Simulation summary

CoMnO4H in P21212 | r2SCAN meta-GGA | density 5.48 g cm⁻³ | E_compound − E_competing phases 38 meV atom⁻¹ | atomization energy per atom 4.63 eV atom⁻¹
Mn3PdO8 in R-3m | r2SCAN+U+rVV10 | density 5.15 g cm⁻³ | E_compound − E_competing phases 81 meV atom⁻¹
tetragonal Pt₂LaSi₂ in P4/nmm | DFT (PBE) | density 10.50 g cm⁻³ | atomization energy per atom 6.00 eV atom⁻¹ | density of states at the Fermi energy 0.55 per eV per atom
tetragonal Cu₃NiAs₂ in P4mm | r2SCAN meta-GGA | density 8.22 g cm⁻³ | E_compound − E_competing phases 138 meV atom⁻¹ | atomization energy per atom 3.68 eV atom⁻¹ | density of states at the Fermi energy 0.38 per eV per atom
full-Heusler SnFeRh₂ in Fm-3m | r2SCAN meta-GGA | density 10.52 g cm⁻³ | E_compound − E_competing phases 53 meV atom⁻¹ | atomization energy per atom 5.03 eV atom⁻¹ | density of states at the Fermi energy 0.52 per eV per atom
HfNb4SnC4 in R3m | DFT (PBEsol) | density 9.14 g cm⁻³ | density of states at the Fermi energy 0.33 per eV per atom
triclinic Te₆Br₂Cl₂ in P-1 | r2SCAN+rVV10 | density 5.23 g cm⁻³ | E_compound − E_competing phases 24 meV atom⁻¹ | atomization energy per atom 2.36 eV atom⁻¹
rhombohedral Sr₈K₂O₉ in R-3m | r2SCAN+rVV10 | density 4.45 g cm⁻³ | E_compound − E_competing phases 35 meV atom⁻¹ | atomization energy per atom 4.98 eV atom⁻¹
monoclinic AlGd₂Ge₆ in C2/m | r2SCAN meta-GGA | density 7.01 g cm⁻³ | E_compound − E_competing phases 33 meV atom⁻¹ | atomization energy per atom 4.31 eV atom⁻¹ | density of states at the Fermi energy 0.26 per eV per atom
AgCuF5 in P-1 | r2SCAN meta-GGA | density 4.43 g cm⁻³ | E_compound − E_competing phases 83 meV atom⁻¹ | atomization energy per atom 3.04 eV atom⁻¹
AgNO3 in Pnma | r2SCAN meta-GGA | density 4.32 g cm⁻³ | E_compound − E_competing phases 15 meV atom⁻¹ | atomization energy per atom 3.52 eV atom⁻¹ [measured: AgNO3 (orthorhombic, Pbca): density 4352 kg/m³ (293 K)]
KRh2SbTe3 in Pm | r2SCAN meta-GGA | density 5.73 g cm⁻³ | E_compound − E_competing phases 164 meV atom⁻¹ | atomization energy per atom 3.51 eV atom⁻¹ | density of states at the Fermi energy 0.50 per eV per atom
Mg3TeO6 in R-3 | r2SCAN meta-GGA | density 4.47 g cm⁻³ | atomization energy per atom 4.78 eV atom⁻¹ [measured: density 4.45 g/cm³ (single crystal, X-ray density, X-ray diffraction)]
hexagonal MoNbSi₄ in P6₄22 | r2SCAN meta-GGA | density 5.99 g cm⁻³ | E_compound − E_competing phases 28 meV atom⁻¹ | atomization energy per atom 5.60 eV atom⁻¹ | density of states at the Fermi energy 0.25 per eV per atom
NeSi3O6 in R-3m | r2SCAN meta-GGA | density 2.19 g cm⁻³ | E_compound − E_competing phases 18 meV atom⁻¹ | atomization energy per atom 5.81 eV atom⁻¹
RbSrAu2Sb2 in P-3m1 | r2SCAN+rVV10 | density 7.26 g cm⁻³ | E_compound − E_competing phases 2 meV atom⁻¹ | atomization energy per atom 3.40 eV atom⁻¹ | density of states at the Fermi energy 0.21 per eV per atom
monoclinic WTiO₄ in P2₁/c | r2SCAN meta-GGA | density 7.49 g cm⁻³ | E_compound − E_competing phases 88 meV atom⁻¹ | atomization energy per atom 6.63 eV atom⁻¹ | density of states at the Fermi energy 0.13 per eV per atom
cubic Na₂CsSb in Fm-3m | DFT (PBE) | density 3.70 g cm⁻³ | E_compound − E_competing phases 53 meV atom⁻¹ | atomization energy per atom 1.76 eV atom⁻¹
orthorhombic Pd₂LuSi in Pnma | r2SCAN meta-GGA | density 10.23 g cm⁻³ | E_compound − E_competing phases -34 meV atom⁻¹ | atomization energy per atom 5.29 eV atom⁻¹ | density of states at the Fermi energy 0.30 per eV per atom
hexagonal InV₂N in P6₃/mmc, spin-paired calculation | r2SCAN meta-GGA | density 7.19 g cm⁻³ | atomization energy per atom 4.83 eV atom⁻¹ | density of states at the Fermi energy 0.57 per eV per atom
Fe3GaAs in P-6m2 | r2SCAN meta-GGA | density 7.42 g cm⁻³ | atomization energy per atom 4.01 eV atom⁻¹ | density of states at the Fermi energy 0.498 per eV per atom
orthorhombic Zn₆Co₄LaCa in Cmmm | r2SCAN meta-GGA | density 7.00 g cm⁻³ | E_compound − E_competing phases 146 meV atom⁻¹ | atomization energy per atom 2.90 eV atom⁻¹ | density of states at the Fermi energy 0.43 per eV per atom
tetragonal Al₂OsRu in P4/mmm | DFT (PBEsol) | density 10.76 g cm⁻³ | mean distance to the closest neighbouring atom 2.586 Å | Os–neighbour distance averaged over the 8 closest atoms 2.586 Å | Ru–neighbour distance averaged over the 8 closest atoms 2.586 Å
orthorhombic lithium tetrahydrogallate in Cmcm | r2SCAN meta-GGA | density 1.98 g cm⁻³ | E_compound − E_competing phases 15 meV atom⁻¹ | atomization energy per atom 2.44 eV atom⁻¹